DFT-r2SCAN predicts that PtAlCrO6 in P42nm has an electric field gradient Vzz at Al of 0.68 ×10²¹ V/m², an Al-site field-gradient asymmetry parameter of 0.67, an absolute value of eQV_zz/h at the aluminum nucleus of 2.43 MHz, an Al NQR frequency ν_NQR (highest line) of 0.678 MHz, an electric field gradient Vzz at Cr of -6.23 ×10²¹ V/m² and a Cr-site field-gradient asymmetry parameter of 0.61.